Formula	Symmetry	Case	Method	Remark	VBM depth below vacuum [eV]
C$_{12}$H$_{10}$Eu$_2$O$_{16}$	P-1, triclinic	(010)-oriented surface, top layer O, then O and EuH, from the bulk band edges	r2SCAN+rVV10	-	6.88
Sr2NF	Fd-3m	(210) surface, ending in Sr over Sr2N2F2, from the bulk band edges	hybrid DFT (HSE06)	-	2.76
Be$_4$Si$_3$P$_2$Se$_3$	P-4m2, tetragonal	(116)-oriented surface	DFT (r2SCAN)	-	5.73
NiTeO4	P21/c	(11-1) surface	r2SCAN+U	-	7.57
monoclinic germanium phosphide	C2/m, monoclinic	(20-1)-oriented surface, top layer P, then 2 P, from the bulk band edges	r2SCAN+rVV10	-	4.95
C$_{16}$H$_{20}$Cl$_2$FeMnN$_6$O$_2$	P-1, triclinic	(01-2)-oriented surface, top layer HN, then a half layer of H, CH and C$_3$H, from the bulk band edges	r2SCAN+rVV10	-	5.44
Y2Mo4O15	P21/c	(011) surface, ending in O over 2 O, from the bulk band edges	hybrid DFT (HSE06)	-	8.91
Ca$_2$NbN$_3$	C2/c, monoclinic	(110)-oriented surface, top layer Ca, then N and Ca, from the bulk band edges	DFT (r2SCAN)	-	2.23
Sm2OS2	P21/c	(001) surface, ending in S over S and O, from the bulk band edges	DFT (r2SCAN)	4f levels left out	6.28
Ba$_2$SrSnSe$_4$	P2/m, monoclinic	(111)-oriented surface, top layer Ba$_2$SrSnSe$_4$, then Ba$_2$SrSnSe$_4$, from the bulk band edges	r2SCAN+rVV10	-	4.09
BiScSe$_3$	P2$_1$/m, monoclinic	(10-2)-oriented surface, top layer Se, then Se and Sc, from the bulk band edges	r2SCAN+rVV10	-	5.35
SrLaO$_2$(O$_2$)	Cm, monoclinic	(100)-oriented surface, top layer O, then La, from the bulk band edges	hybrid DFT (HSE06)	-	4.21
half-Heusler HfPdSn	-	(100)-oriented surface, top layer Pd, then HfSn, from the bulk band edges	DFT (r2SCAN)	-	4.25
Sr$_5$(AsO$_4$)$_3$F	P6$_3$/m, hexagonal	(0001)-oriented surface, top layer a half layer of Sr, then 3 O, from the bulk band edges	hybrid DFT (HSE06)	-	7.00
Mn$_6$WO$_{12}$	R-3, rhombohedral	(11-20)-oriented surface	DFT (r2SCAN)	-	5.20
zinc disulfide (ZnS$_2$)	Pa-3, cubic	(110)-oriented surface, top layer ZnS$_2$ (out of Zn$_2$S$_2$), then S, from the bulk band edges	hybrid DFT (HSE06)	-	5.74
Sr2Bi2O7	Imma	(001) surface, ending in half a plane of O over half a plane of Sr2Bi2, half a plane of O and O, from the bulk band edges	DFT (r2SCAN)	-	6.41
ZnAlPS	R3m	(11-20) surface	r2SCAN+rVV10	-	6.08
ThNiSn	F-43m, cubic	(100)-oriented surface, top layer a half layer of Ni, then ThSn, from the bulk band edges	hybrid DFT (HSE06)	-	4.22
cubic sodium selenoantimonate	-	(110)-oriented surface	r2SCAN+rVV10	-	4.70
Ca3AsBr3	Pm-3m	(100) surface, ending in Ca2AsBr over CaBr2, from the bulk band edges	r2SCAN+rVV10	-	4.33
KAu(SO4)2	C2/c	(110) surface, ending in K over 2 O, from the bulk band edges	DFT (r2SCAN)	-	6.33
RbLaSe4	P4/nbm	(001) surface	r2SCAN+rVV10	-	1.66
PbSnTe$_2$	R3m, rhombohedral	(10-14)-oriented surface, top layer Te, then Sn, from the bulk band edges	hybrid DFT (HSE06)	-	5.01
CuInTeS	I2$_1$2$_1$2$_1$, orthorhombic	(011)-oriented surface, top layer a half layer of S, then Cu, from the bulk band edges	r2SCAN+rVV10	-	5.12
BiV3O9	C2221	(010) surface, ending in 2 O over 2 V, from the bulk band edges	DFT (r2SCAN)	-	9.07
Bi$_3$PS$_3$	P2$_1$/m, monoclinic	(001)-oriented surface, top layer Bi, then 2 S, from the bulk band edges	r2SCAN+rVV10	-	5.06
Sr$_3$SeTe$_2$	Immm, orthorhombic	(100)-oriented surface, 9.1 Å film	AM05	-	4.01
Sr$_8$RhSi$_2$O$_{14}$	C2, monoclinic	(100)-oriented surface, top layer O, then O and Sr, from the bulk band edges	hybrid DFT (HSE06)	-	5.02
Tb2Si2O7	P-1	(01-1) surface, ending in O over TbO2, from the bulk band edges	hybrid DFT (HSE06)	4f levels left out	7.53
In$_4$AsP$_3$	Amm2, orthorhombic	(100)-oriented surface, top layer In$_2$P$_2$, then In$_2$AsP, from the bulk band edges	hybrid DFT (HSE06)	-	5.45
strontium zinc silicate (Sr$_2$ZnSi$_2$O$_7$)	P-42$_1$m, tetragonal	(100)-oriented surface, top layer O, then Sr, from the bulk band edges	hybrid DFT (HSE06)	-	7.87